compound, symmetry, theory, remark, result
GeSeS, "I2_12_12_1, #24", HSE06, -, net moment per formula unit 0.00 μB
Ag2BaSe2, "Pnma, #62", HSE06+D3, -, magnetic moment 0.00 μB per formula unit
Ta3AuAl2C, Fd-3m, r2SCAN, -, net moment per formula unit 0.00 μB
WTi2Fe5O12, "P1, #1", r2SCAN+U, -, net moment per formula unit 0.00 μB
PtCoO3, "Cmmm, #65", HSE06, -, net magnetic moment 2.0 μB per formula unit
IrZnGa2, P42/mnm, r2SCAN, -, total spin moment per formula unit 0.00 μB
NiPt, "R-3m, #166", TASK, -, total spin moment per formula unit 1.14 μB
TiNiBa2O6, "P-3m1, #164", r2SCAN+rVV10, -, net magnetic moment 0.00 μB/formula unit
Ir2MnTa, "P4/mmm, #123", HSE06, doubtful: it relaxed to a cell whose proportions differ from the given one's by over 8%; other calculations of this phase find no net moment, total magnetic moment per formula unit 4.00 μB
LiLaC4, C2, r2SCAN, -, net moment 0.00 μB/formula unit
Sc5Pt3, P4/ncc, r2SCAN, -, total magnetic moment 0.31 μB per formula unit
Sm2S3 (samarium(III) sulfide), "Pnma, #62", PBEsol, other calculations of this phase find no net moment, M_tot per f.u. 10.00 Bohr magnetons